DFT results

formula  symmetry  system  theory  result
epsilon-InSe  P-6m2  at 600 K  r²SCAN+rVV10  median speed of heat-carrying phonons along the highest-κ direction 1.3 km/s; τ$_{median}$ of heat carriers along the axis of largest κ 18 ps
Cr$_2$CaSe$_4$  No. 10  temperature: 600 K  r2SCAN meta-GGA  κ-weighted median phonon group velocity for transport along the least conductive direction 1.3 km/s; median lifetime of heat-carrying phonons along the direction of lowest thermal conductivity 3.6 ps
Gd2S3-type Sc$_2$O$_3$  -  temperature: 300 K  r2SCAN meta-GGA  κ-weighted median phonon group velocity for transport along the least conductive direction 2.4 km/s; median lifetime of heat-carrying phonons along the direction of lowest thermal conductivity 1.2 ps
GaInSr$_2$O$_5$  No. 36  temperature: 300 K  r2SCAN meta-GGA  median speed of heat-carrying phonons along the highest-κ direction 2.1 km/s; τ$_{median}$ of heat carriers along the axis of largest κ 5.1 ps
BaNiP$_2$O$_8$  No. 147  temperature: 600 K  r²SCAN+U  κ-weighted median phonon group velocity for transport along the least conductive direction 2.3 km/s; median lifetime of heat-carrying phonons along the direction of lowest thermal conductivity 4.6 ps
MoTaN  No. 129  temperature: 600 K  r2SCAN meta-GGA  median speed of heat-carrying phonons along the highest-κ direction 2.1 km/s; τ$_{median}$ of heat carriers along the axis of largest κ 13 ps
2H-WSe2  P63/mmc  at 300 K  r²SCAN+rVV10  median speed of heat-carrying phonons along the highest-κ direction 2.2 km/s; τ$_{median}$ of heat carriers along the axis of largest κ 48 ps
CaYCuTeS2  Cmcm  at 600 K  r2SCAN meta-GGA  median speed of heat-carrying phonons along the highest-κ direction 1.7 km/s; τ$_{median}$ of heat carriers along the axis of largest κ 3.8 ps
La$_3$ONS$_2$  No. 12  temperature: 300 K  r2SCAN meta-GGA  κ-weighted median phonon group velocity for transport along the least conductive direction 1.6 km/s; median lifetime of heat-carrying phonons along the direction of lowest thermal conductivity 22 ps
SnP$_2$Se$_6$  No. 146  temperature: 300 K  r²SCAN+rVV10  median speed of heat-carrying phonons along the highest-κ direction 1.6 km/s; τ$_{median}$ of heat carriers along the axis of largest κ 20 ps
RbEuO2  R-3m  at 300 K  r2SCAN meta-GGA  κ-weighted median phonon group velocity for transport along the least conductive direction 1.6 km/s; median lifetime of heat-carrying phonons along the direction of lowest thermal conductivity 12 ps
Pd$_2$MnO$_6$  No. 162  temperature: 600 K  r²SCAN+rVV10  median speed of heat-carrying phonons along the highest-κ direction 3.7 km/s; τ$_{median}$ of heat carriers along the axis of largest κ 11 ps
DyAsSe  No. 62  temperature: 600 K  r2SCAN meta-GGA  κ-weighted median phonon group velocity for transport along the least conductive direction 1.6 km/s; median lifetime of heat-carrying phonons along the direction of lowest thermal conductivity 5.9 ps
InS  P63/mmc  at 600 K  r²SCAN+rVV10  median speed of heat-carrying phonons along the highest-κ direction 1.5 km/s; τ$_{median}$ of heat carriers along the axis of largest κ 14 ps
orthorhombic SiAs$_2$  -  temperature: 600 K  r²SCAN+rVV10  median speed of heat-carrying phonons along the highest-κ direction 2.0 km/s; τ$_{median}$ of heat carriers along the axis of largest κ 15 ps
SnPtSe$_4$  No. 10  temperature: 600 K  r²SCAN+rVV10  κ-weighted median phonon group velocity for transport along the least conductive direction 0.86 km/s; median lifetime of heat-carrying phonons along the direction of lowest thermal conductivity 27 ps
Ba2VN3  Cmce  at 300 K  r2SCAN meta-GGA  median speed of heat-carrying phonons along the highest-κ direction 2.2 km/s; τ$_{median}$ of heat carriers along the axis of largest κ 1.6 ps
GaAsO$_4$  No. 20  temperature: 600 K  r2SCAN meta-GGA  thermal-conductivity-weighted median phonon group velocity 2.4 km/s
Cd$_2$Br$_3$F  No. 12  temperature: 300 K  r²SCAN+rVV10  median speed of heat-carrying phonons along the highest-κ direction 1.4 km/s; τ$_{median}$ of heat carriers along the axis of largest κ 5.9 ps
GeS$_2$  No. 137  temperature: 300 K  r²SCAN+rVV10  κ-weighted median phonon group velocity for transport along the least conductive direction 1.5 km/s; median lifetime of heat-carrying phonons along the direction of lowest thermal conductivity 34 ps
Bi$_2$GdO$_4$Br  No. 123  temperature: 600 K  r2SCAN meta-GGA  median speed of heat-carrying phonons along the highest-κ direction 1.9 km/s; τ$_{median}$ of heat carriers along the axis of largest κ 6.5 ps
AgSn$_4$P$_6$O$_{24}$  No. 2  temperature: 300 K  r2SCAN meta-GGA  thermal-conductivity-weighted median phonon group velocity 2.7 km/s
BaRuSbO6  P312  at 300 K  r2SCAN meta-GGA  κ-weighted median phonon group velocity for transport along the least conductive direction 1.5 km/s; median lifetime of heat-carrying phonons along the direction of lowest thermal conductivity 13 ps
MgAl2Se4  R-3m  at 300 K  r²SCAN+rVV10  median speed of heat-carrying phonons along the highest-κ direction 1.9 km/s; τ$_{median}$ of heat carriers along the axis of largest κ 16 ps
In$_2$TeSe$_2$  No. 12  temperature: 300 K  r²SCAN+rVV10  median speed of heat-carrying phonons along the highest-κ direction 1.5 km/s; τ$_{median}$ of heat carriers along the axis of largest κ 5.4 ps